Calculated properties

compound, space group, theory, result
Ca11ZnSb9, Iba2, r2SCAN+rVV10, hull distance 0.0 meV atom⁻¹; E_coh per atom 3.59 eV/atom; DOS at EF 0.21 per eV per atom; unenhanced Sommerfeld coefficient γ 10.1 mJ/(mol K²); D_calc 4.39 g/cc; ΔEf with SOC -1.154 eV/atom
Heusler Co2MnSi, "Fm-3m, No. 225", DFT-r2SCAN, heat capacity at constant pressure (T = 300 K) 89.2 J/(mol K); specific heat c at T = 300 K 0.444 J g⁻¹ K⁻¹; Cel 0.8 J/(mol K)